DFT results

MgZr2 (#12)
functional: r2SCAN meta-GGA
conventional cell volume: 141.2 Å³
number of formula units Z: 2

BaHg2P2 (#164)
functional: DFT (PBEsol)
conventional cell volume: 124.3 Å³
number of atoms in the cell: 5

RhAu7 (#225)
functional: r2SCAN meta-GGA
conventional cell volume (32 atoms): 544.6 Å³

ScTiNi2 (#123)
functional: r2SCAN meta-GGA
conventional cell volume (Z = 1): 58.29 Å³

InAl6Sb7 (#146)
functional: r2SCAN meta-GGA
conventional cell volume (hexagonal axes, 42 atoms): 1268 Å³
volume per atom: 30.18 Å³

KNb2PS10 (Pca21)
functional: r2SCAN+rVV10
conventional cell volume (56 atoms): 1298 Å³

BaCaAl4O8 (Pm)
functional: HSE06 hybrid DFT
conventional cell volume: 157.6 Å³
number of formula units Z: 1

CdZnS2 (#160)
functional: DFT (PBEsol)
conventional cell volume (hexagonal axes, 12 atoms): 263.1 Å³

Hf2S3Se (P3m1)
functional: PBE+D3(BJ)
conventional cell volume (6 atoms): 132.8 Å³

silica (#141)
functional: DFT (PBEsol)
conventional cell volume (12 atoms): 105.1 Å³

TaNbC2 (#187)
functional: DFT (PBE)
conventional cell volume: 52.81 Å³
number of formula units Z: 1

Sr2Ni3 (P-3m1)
functional: DFT (PBEsol)
conventional cell volume: 121.3 Å³
number of formula units Z: 1

CuBS2 (#115)
functional: r2SCAN meta-GGA
conventional cell volume (4 atoms): 56.44 Å³

Sc6O3N2 (#12)
functional: vdW-DF3-opt2
conventional cell volume (Z = 2): 267.7 Å³

InBi (P4/nmm)
functional: DFT (PBE)
conventional cell volume (Z = 2): 125.2 Å³
volume per atom: 31.30 Å³

Rb2MnVS4 (Fddd)
functional: r2SCAN+rVV10
conventional cell volume (Z = 8): 1740 Å³

CuAl3 (#123)
functional: DFT-LDA
conventional cell volume: 56.97 Å³
number of atoms in the cell: 4

MgCdZn3Te5 (#44)
functional: r2SCAN meta-GGA
conventional cell volume (20 atoms): 617.4 Å³

AuSb4 (Ccce)
functional: MACE-MPA-0 (machine-learned potential)
conventional cell volume (Z = 4): 545.6 Å³
volume per atom: 27.28 Å³

Rb2Li2SnO4 (#12)
functional: MACE-MPA-0 (machine-learned potential)
conventional cell volume: 258.6 Å³
number of formula units Z: 2

VCu (P4/mmm)
functional: PET-OMat-S (machine-learned potential)
conventional cell volume (Z = 1): 25.24 Å³

CaMg (#74)
functional: PBE+D3(BJ)
conventional cell volume: 502.0 Å³
number of formula units Z: 8

ZrRuSe (F-43m)
functional: r2SCAN meta-GGA
conventional cell volume: 224.7 Å³
number of atoms in the cell: 12

Mg3Hf3Ni15Si7 (#160)
functional: r2SCAN meta-GGA
conventional cell volume (hexagonal axes, 84 atoms): 1071 Å³

BaSrGa6AlIn (#44)
functional: r2SCAN meta-GGA
conventional cell volume: 916.3 Å³
number of formula units Z: 4

SnSiAs2 (#122)
functional: LAK
remark: doubtful: it relaxed to a cell whose proportions differ from the given one's by over 8%
conventional cell volume: 428.2 Å³
number of formula units Z: 4

Mg5ZnO6 (#12)
functional: MACE-MPA-0 (machine-learned potential)
conventional cell volume (Z = 2): 233.3 Å³
volume per atom: 9.722 Å³

NpOs2Si2 (#139)
functional: DFT (PBEsol)
conventional cell volume: 162.4 Å³
number of atoms in the cell: 10

HfSnPtSe6 (#146)
functional: PET-OMat-S+D3(BJ) (machine-learned potential)
conventional cell volume (hexagonal axes): 639.2 Å³
number of formula units Z: 3
volume per atom: 23.67 Å³

defect chalcopyrite HgIn2Te4 (#82)
functional: vdW-DF3-opt2
conventional cell volume: 493.5 Å³
number of formula units Z: 2
volume per atom: 35.25 Å³

Y2RuPd (#123)
functional: r2SCAN meta-GGA
conventional cell volume: 81.48 Å³
number of formula units Z: 1

BaNCSCl (P21/m)
functional: PET-OMAD-S (machine-learned potential)
conventional cell volume (10 atoms): 226.3 Å³
volume per atom: 22.63 Å³